| Formula | Symmetry | System | Theory | Result | lab value |
|---|---|---|---|---|---|
| NaAlH₄ (sodium aluminum hydride) | I4₁/a | - | r²SCAN | S_vib at 50 K 6.0 J/(mol K); S_vib at 100 K 24.0 J/(mol K); S_vib at 200 K 57.0 J/(mol K); S_vib at 298 K 84.0 J/(mol K); S_vib at 600 K 149.4 J/(mol K); S_vib at 1000 K 211.8 J/(mol K) | standard entropy 124 J/(mol K) (298.15 K) |
| TlPbIn₂Br₆ (thallium lead indium bromide) | R3 | - | r²SCAN+rVV10 | E above hull 113 meV atom⁻¹; cohesive energy (E_coh) 2.80 eV per atom; density of states at the Fermi energy 0.14 per eV per atom; bare Sommerfeld coefficient 3.3 mJ/(mol K²); crystal density 5.11 g/cm^3; formation enthalpy with spin-orbit coupling -0.785 eV per atom | - |
| Sc₂V₂SnGe (scandium vanadium tin germanide) | I4mm | double counting: fixed, bands: r2scan, kelvin: 600 | r²SCAN+DMFT at 600 K with a fixed double counting | magnetic-ion PDOS normalized to the total DOS at the poorer DMFT gap edge (0 when the gap is absent or determined by a wide band) 0.00 %; electronic heat capacity coefficient by DMFT 22.8 mJ/(mol K²) | - |
| AuGeTe₂ | Pmm2 | - | r²SCAN+rVV10 | E above hull 61 meV atom⁻¹; cohesive energy (E_coh) 3.23 eV per atom; density of states at the Fermi energy 0.32 per eV per atom; bare Sommerfeld coefficient 3.04 mJ/(mol K²); crystal density 8.89 g/cm^3; formation enthalpy with spin-orbit coupling -0.002 eV per atom | - |
| TaNbGe2As2 | P4mm | - | r²SCAN | E above hull 28 meV atom⁻¹; cohesive energy (E_coh) 5.10 eV per atom; density of states at the Fermi energy 0.29 per eV per atom; bare Sommerfeld coefficient 4.08 mJ/(mol K²); crystal density 9.28 g/cm^3; formation enthalpy with spin-orbit coupling -0.447 eV per atom | - |
| Hf-Zr-Zn-In compound HfZrZn₂In | Amm2 | - | r²SCAN | E above hull 0.0 meV atom⁻¹; cohesive energy (E_coh) 3.83 eV per atom; density of states at the Fermi energy 0.41 per eV per atom; bare Sommerfeld coefficient 4.85 mJ/(mol K²); crystal density 9.20 g/cm^3; formation enthalpy with spin-orbit coupling -0.354 eV per atom | - |
| HgZn₂O₃ (mercury zinc oxide) | Fdd2 | - | r²SCAN | E above hull 82 meV atom⁻¹; cohesive energy (E_coh) 3.13 eV per atom; density of states at the Fermi energy 0.005 per eV per atom; bare Sommerfeld coefficient 0.072 mJ/(mol K²); crystal density 7.81 g/cm^3; formation enthalpy with spin-orbit coupling -1.142 eV per atom | - |
| Sr-Rh-Cu-Zn compound Sr₂RhCuZn₆ | Fm-3m | - | r²SCAN | E above hull 87 meV atom⁻¹; cohesive energy (E_coh) 2.40 eV per atom; density of states at the Fermi energy 0.30 per eV per atom; bare Sommerfeld coefficient 7.1 mJ/(mol K²); crystal density 5.77 g/cm^3 | - |